Formula	Symmetry	Case	Theory	Remark	Result
Pt3Cu	Cmmm	-	GGA-PBEsol	-	phonon-limited resistivity at 300 K 5 μΩ cm
a-Al₀.₆₅Si₀.₃₅O₀.₆₇N₀.₆₇	-	-	r2SCAN+rVV10	a learned potential made the glass	density 3.02 g/cm³
CdH2SCl2	Cmc21	-	r2SCAN+rVV10	-	nearest neighbours (H–S) 1.36 Å; nearest neighbours (H–Cl) 2.49 Å; nearest neighbours (Cd–Cl) 2.57 Å
triclinic C₁₄H₁₇FO₄	P-1	-	r2SCAN+rVV10	-	energy of formation -0.4 eV/atom
Ba3La2Ti2Nb2O15	P-3m1	-	r2SCAN shifted to the HSE06 gap	-	onset of direct absorption at 1 per μm 4.20 eV; theoretical onset above band gap 0.17 eV; onset of direct absorption at 10 per μm 4.60 eV; direct absorption at 589 nm 0.00 per μm; efficiency of an ideal solar cell 0.5 μm thick by direct absorption 0.0 %
orthorhombic Mg₃Zn₂Ga₉	Immm	-	r²SCAN	-	bulk modulus 63 GPa
SrMg4Ir2	P42/mnm	-	r²SCAN	-	permittivity at 633 nm (ε1) -3.6; permittivity at 633 nm (ε2) 19
RhAuCd2In2	P4mm	1 + 1 superlattice	r²SCAN	-	energy of formation -0.2 eV/atom
monoclinic C₈H₇BrClNO	P2₁/c	-	r2SCAN+rVV10	-	mean Bader basin volume (C) 9.8 Å³; mean Bader basin volume (H) 5.6 Å³; mean Bader basin volume (O) 16.4 Å³; mean Bader basin volume (N) 13.4 Å³; mean Bader basin volume (Br) 36.4 Å³; mean Bader basin volume (Cl) 29.6 Å³
rhombohedral KCu₄Sn₂	R-3m	-	r2SCAN+rVV10	-	volume 20 Å³/atom
monoclinic Ba₂Hf₃Se₈	C2/m	-	r2SCAN+rVV10	-	elastic constant (C11) 71.7 GPa; elastic constant (C12) 22.9 GPa; elastic constant (C13) 38.7 GPa; elastic constant (C22) 69.0 GPa; elastic constant (C23) 37.9 GPa; elastic constant (C33) 81.5 GPa
monoclinic Cs₂WCl₄F₂	C2/m	-	r2SCAN+U+rVV10	-	mean Bader basin volume (Cs) 35.2 Å³; mean Bader basin volume (W) 12.3 Å³; mean Bader basin volume (Cl) 30.2 Å³; mean Bader basin volume (F) 16.9 Å³
Fe2Ti3Sb(PO4)6	P1	-	r2SCAN+U	-	electron density of states mass 24 m_e; effective density of conduction states at 300 K 2.9e+21 per cm³; distance to the next conduction band of its spin 0.08 eV; distance to the conduction bottom of the other spin 0.01 eV; hole density of states mass 14 m_e; effective density of valence states at 300 K 1.3e+21 per cm³
trigonal Hf₂TaVS₈	P3m1	with the lattice vectors of Hf₂TaZrS₈	r2SCAN+rVV10	doubtful	net moment 0.1 μB/atom
tetragonal Ag₂CdGeTe₄	I-42m	-	DFT-LDA	-	theoretical band gap 0.0 eV
tetragonal Co₂MnS₄	P4₁22	-	r²SCAN	-	field gradient Vzz (Mn) -0.52 ×10²¹ V/m²; field gradient's asymmetry (Mn) 0.64; quadrupole coupling size (Mn) 4.11 MHz; highest NQR line (Mn) 1.16 MHz
tetragonal Ga₂GeSe	I-42d	-	r²SCAN	-	shear modulus 35.7 GPa; Young's modulus 89.3 GPa; Poisson ratio 0.25; density 5.09 g/cm³; hydrostatic bulk modulus 59.6 GPa; universal anisotropy index 0.49
CuNiSbS3	P212121	S vacancy, site 4a at 0.21 0.13 0.91, in the growth that favours it most	r2SCAN with HSE06 band edges	further charges may be stable	formation energy with Fermi level at valence band top (charge +2) 1.76 eV; formation energy with Fermi level at valence band top (charge +1) 0.94 eV; formation energy with Fermi level at valence band top (charge 0) 1.38 eV
Ag2Cu5Al5	P3m1	-	PET-OMat-S (machine-learned potential)	-	energy of formation 0.0 eV/atom
orthorhombic BaYAg₁₀	Pmmm	-	r²SCAN	-	permittivity at 633 nm (ε1) -12; permittivity at 633 nm (ε2) 7.6
tetragonal Na₂InGaS₄	I-4	-	HLE17	-	hole mass (harmonic mean over directions) 0.970 m_e
tetragonal SrCaS₂	P4/mmm	-	r2SCANh	-	theoretical smallest direct gap 3.471 eV
K2Np3SnS8	R3m	-	HSE	-	theoretical least direct gap 1.98 eV
AlB2-type chromium diboride	-	+0.75% shear, axes [1-100] and [11-20]	MACE-MPA-0 (machine-learned potential)	-	energy relative to the unstrained cell 0.302 meV/atom; shear stress 1.701 GPa